Computed values

- tetragonal Pd5SiBi (space group #123): r²SCAN elastic stiffness C11 206 GPa, elastic stiffness C12 158 GPa, elastic stiffness C13 110 GPa, elastic stiffness C33 208 GPa, elastic stiffness C44 34.3 GPa, elastic stiffness C66 81.4 GPa
- tetragonal Pd5Au4Zn (space group #123): r²SCAN (remark: metallic, and in good metals electrons carry most of the heat) Pugh's ratio B/G 4.32, longitudinal sound velocity 3.86 km s⁻¹, shear sound velocity 1.62 km s⁻¹, Debye-averaged speed of sound 1.83 km s⁻¹, Debye temperature (Θ_D) 218 K, theoretical minimum κ_L 0.63 W/m·K
- orthorhombic Sc3Co2Al9 (space group #71), double counting: fixed, bands: r2scan, kelvin: 600: r2SCAN+DMFT at 600 K with a fixed double counting magnetic-ion character at the poorer band edge in DMFT, set to 0 if gapless or if a wide band determines the gap 0.00 %
- VIr3Ga2 (space group P4/mmm): r²SCAN mean Bader atomic volume of vanadium 9.2 Å^3, mean Bader atomic volume of iridium 18.1 Å^3, mean Bader atomic volume of gallium 9.8 Å^3
- rhombohedral Ni2Se3 (space group #166): rVV10 c33 85.17 GPa, c44 24.25 GPa, Poisson's ratio (Voigt–Reuss–Hill average) 0.330, aggregate compressional wave velocity V_P 3.996 km s⁻¹, transverse elastic wave velocity in the polycrystal 2.012 km s⁻¹, elastic-constant Debye temperature T_D 256.2 K
- orthorhombic LiLa2HO3(001) surface (space group #71), outermost layer O, subsurface La: r²SCAN perpendicular relaxation of the outermost oxygen atoms away from the slab's central plane -0.08 angstrom
- Mg2CdZnSe4 (space group R3m), on the lattice of Mg2CdZnS4: PBEsol+D3(BJ) calculated band gap E_g 1.64 eV
- Pd3Zn (space group I4/mmm): r²SCAN shear modulus 40.9 GPa, tensile modulus 114 GPa, Poisson's ratio ν 0.39, ρ 11 g/cm³, bulk modulus −V(∂P/∂V) 170 GPa, universal elastic anisotropy (A_U) 2.3
- spinel MgSc2Se4 (space group Fd-3m), interstitial H, in the growth that favours it most: r2SCAN with HSE06 band edges defect formation enthalpy with the Fermi energy at midgap 1.63 eV
- monoclinic Y3Pd2Ga4 (space group #12): r²SCAN unscreened intraband plasma energy 2.92 eV, minimum unscreened plasma energy over polarizations 2.13 eV, lowest plasmon excitation energy 13.62 eV, localized surface plasmon resonance quality factor −ε_1/ε_2 at 633 nm 0.38, total solar absorptance of an opaque surface 42 %, luminous transmittance of a 10 nm thick film 29 %
- CaCN2 (space group R-3m): HSE calculated direct band gap 5.63 eV, calculated band gap including spin-orbit coupling 4.81 eV
- orthorhombic La2NiGe3 (space group #69): r²SCAN shear modulus 56.8 GPa, tensile modulus 140 GPa, Poisson's ratio ν 0.23, ρ 6.88 g/cm³, bulk modulus −V(∂P/∂V) 86.4 GPa, universal elastic anisotropy (A_U) 0.07
- tetragonal Ag2HgSe4 (space group #88): GGA-PBEsol formation energy per atom 0.01 eV per atom
- Pd3Au (space group I4/mmm), at 8 GPa: HISS (remark: doubtful: it relaxed to a cell whose proportions differ from the given one's by over 8%) frequency of the lowest Γ-point optical mode (negative values denote imaginary frequencies) 130.4 cm⁻¹
- tetragonal KLiLaTe4 (space group #129): r2SCAN+rVV10 N(E_F) including spin-orbit coupling 0.27 per eV per atom
- m-HfO2, N_O-Si_Hf associate: PBE0 (remark: the host may rearrange around N_O(+3)) binding energy for N_O^{3+} + Si_Hf^{0} ⇌ (N_O–Si_Hf)^{3+} (positive if bound) 2.82 eV
- SrThP2 (space group R-3m): r2SCAN+rVV10 net magnetization 0.00 μ_B/atom
- tetragonal Pd2AuAl2 (space group #127): r²SCAN reflectance at 450 nm 50 %, reflectance at 550 nm 42 %, reflectance at 633 nm 50 %, reflectance at 650 nm 52 %
- scheelite-type KTcO4 (space group #88), N_O: HSE trap level E_t − E_v (3+/2+) 0.23 eV, trap depth E_c − E_t (3+/2+) 4.54 eV, trap level E_t − E_v (2+/+) 1.70 eV, trap depth E_c − E_t (2+/+) 3.07 eV, trap level E_t − E_v (+/0) 2.59 eV, trap depth E_c − E_t (+/0) 2.18 eV
- Nb3Al2C(110) [P4132]/HfO2(110) [Fm-3m]: r2SCAN+rVV10 (remark: this method failed a lab check: work of separation) work of separation 2.20 J/m^2
- cubic EuMgNiH4 (space group #198): r²SCAN Eu 5d electron count per atom (filled states) 1.6, barycentre of the filled part of the Eu 5d band referenced to the valence band edge E_v -4.18 eV, Eu 4f electron count per atom (filled states) 6.9, barycentre of the filled part of the Eu 4f band referenced to the valence band edge E_v -0.14 eV, Ni 3d electron count per atom (filled states) 9.1, barycentre of the filled part of the Ni 3d band referenced to the valence band edge E_v -2.33 eV
- hexagonal Cu5Si (space group #189): r²SCAN superconducting Tc (mu* = 0.10) 0.17 K, superconducting Tc (mu* = 0.16) 0.00 K
- orthorhombic Rb3TaTe2Se2 (space group #42): r2SCAN+rVV10 Rb 4p electron count per atom (filled states) 6.0, barycentre of the filled part of the Rb 4p band referenced to the valence band edge E_v -10.68 eV, Ta 5d electron count per atom (filled states) 3.7, Te 5s electron count per atom (filled states) 1.8, barycentre of the filled part of the Te 5s band referenced to the valence band edge E_v -9.64 eV, Te 5p electron count per atom (filled states) 4.8
- rhombohedral CsCr(CO3)2 (space group #148), at 600 K: r2SCAN+U frequency at 50% cumulative lattice thermal conductivity 77 cm⁻¹, frequency at 90% cumulative lattice thermal conductivity 256 cm⁻¹
- orthorhombic Ba7Tl3O2 (space group #65): r²SCAN resistivity–mean free path product along the worst axis 96.8 ×10⁻¹⁶ Ω m², spin polarization of the current -20 %
- AuIr gate electrode on a-SiO2: r2SCAN with HSE06 band edges (remark: a learned potential made the glass; doubtful) hole barrier height 4.54 eV
- hexagonal Ba3Ir2NbO9 (space group #194): r²SCAN formation energy per atom -2.37 eV per atom
- K2AgMnBr6 (space group C2/m): r2SCAN+U+rVV10 net magnetization 0.40 μ_B/atom
- HfGeSe (space group P4/nmm): PBEsol with spin–orbit coupling Eliashberg coupling constant λ 0.14, relative contribution of the three lowest phonon branches to λ 18 %, critical temperature for superconductivity 0.00 K, anisotropic superconducting transition temperature 0.00 K, electronic heat capacity coefficient renormalised by electron-phonon coupling 1.1 mJ/(K² mol of formula units), electronic density of states N(E_F) for both spin directions 0.13 per eV per atom
- tetragonal PdAg (space group #141): r²SCAN ε′(633 nm) -7.4, imaginary part of the dielectric constant at a wavelength of 633 nm 21
- hexagonal CmP3O9·3H2O (space group #174): r2SCAN shifted to the HSE06 gap n(E ⊥ c) at 589 nm 1.58, refractive index along the c axis at 589 nm 1.63
- monoclinic BiScO4 (space group #13), holes: HSE06 with spin–orbit coupling absolute Seebeck coefficient S(T = 900 K) at doping level N = 1e+18 cm⁻³ 865 uV/K, absolute Seebeck coefficient S(T = 900 K) at doping level N = 1e+19 cm⁻³ 666 uV/K, absolute Seebeck coefficient S(T = 900 K) at doping level N = 1e+20 cm⁻³ 468 uV/K, absolute Seebeck coefficient S(T = 900 K) at doping level N = 1e+21 cm⁻³ 272 uV/K